Computed values

AsScY [I4/mmm] by r2SCAN -> elastic shear modulus 53.0 GPa, Young's modulus (Y) 130 GPa, Poisson ratio 0.23, ρ_calc 5.16 g/cm³, bulk modulus 80.0 GPa, universal anisotropy index (5G_V/GR + KV/KR − 6) 0.13
Al3BaRh2 [Cmcm] by r2SCAN -> elastic shear modulus 46.6 GPa, Young's modulus (Y) 121 GPa, Poisson ratio 0.30, ρ_calc 5.97 g/cm³, bulk modulus 97.6 GPa, universal anisotropy index (5G_V/GR + KV/KR − 6) 0.80
AlCuGaMg3Y3 [P-6] by r2SCAN -> elastic shear modulus 41.9 GPa, Young's modulus (Y) 103 GPa, Poisson ratio 0.23, ρ_calc 4.10 g/cm³, bulk modulus 63.1 GPa, universal anisotropy index (5G_V/GR + KV/KR − 6) 0.85
BaSe3 [P-421m] by r2SCAN -> elastic shear modulus 20 GPa, Young's modulus (Y) 51 GPa
C10H21Br2N3 [P21] by r2SCAN+rVV10 -> elastic shear modulus 4.3 GPa, Young's modulus (Y) 11.5 GPa, Poisson ratio 0.33, ρ_calc 1.64 g/cm³, bulk modulus 11.0 GPa, universal anisotropy index (5G_V/GR + KV/KR − 6) 0.67
Ca2Ga4InPt3 [P-4m2] by r2SCAN -> elastic shear modulus 26.2 GPa, Young's modulus (Y) 72.2 GPa, Poisson ratio 0.38, ρ_calc 8.99 g/cm³, bulk modulus 97.1 GPa, universal anisotropy index (5G_V/GR + KV/KR − 6) 0.23
GaO9V3 [C2/c] by r2SCAN -> elastic shear modulus 30.3 GPa, Young's modulus (Y) 73.9 GPa, Poisson ratio 0.22, ρ_calc 3.12 g/cm³, bulk modulus 42.6 GPa, universal anisotropy index (5G_V/GR + KV/KR − 6) 0.63
Ca12V7WO32 [P1] by r2SCAN -> elastic shear modulus 35 GPa, Young's modulus (Y) 92 GPa